Calculated properties

- CrMo2W3N6 (space group #12): MACE-MPA-0 (machine-learned potential) unit cell volume (Z = 2) 234.3 Å³
- ordered PbZr0.5Ti0.5O3 (space group #123): BLYP unit cell volume 140.2 Å³, number of atoms in the cell 10
- AgLiGeO2 (space group #136): r2SCAN meta-GGA unit cell volume (20 atoms) 316.6 Å³
- V6NiPt (space group Pm-3): DFT (PBEsol) unit cell volume 103.0 Å³, number of atoms in the cell 8
- SnO2 (space group #180): rigid-ion Morse (force field) unit cell volume 216.3 Å³, number of atoms in the cell 9, volume per atom 24.03 Å³
- Rh8Fe2As3P2 (space group #166): DFT (PBE) unit cell volume (hexagonal axes) 666.0 Å³, number of atoms in the cell 45
- SnP2S6 (space group #146): HSE06+D3 unit cell volume (hexagonal axes) 580.2 Å³, number of formula units Z 3
- BeLuKF6 (space group #11): r2SCAN meta-GGA unit cell volume 228.4 Å³, number of formula units Z 2
- BaHf2O5 (space group Fddd): r2SCAN meta-GGA unit cell volume 1844 Å³, number of atoms in the cell 128
- HfMoN2F2 (space group P-4m2): DFT (PBEsol) unit cell volume (6 atoms) 64.65 Å³
- Sn3Cd3S4Se2 (space group #12): HSE06 hybrid DFT unit cell volume (Z = 2) 564.4 Å³, volume per atom 23.52 Å³
- Bi2HgS4 (space group C2/m): r2SCAN+rVV10 unit cell volume (14 atoms) 400.0 Å³
- WPd2Ag (space group P4/mmm): r2SCAN meta-GGA unit cell volume (Z = 1) 62.16 Å³
- TiCrAs (space group P-62m): r2SCAN meta-GGA unit cell volume 134.4 Å³, number of formula units Z 3
- AlB2-type ZrB2 (space group P6/mmm): DFT (PBE) unit cell volume 30.84 Å³, number of formula units Z 1
- TiLaTlO4 (space group #129): r2SCAN+rVV10 unit cell volume 208.3 Å³, number of atoms in the cell 14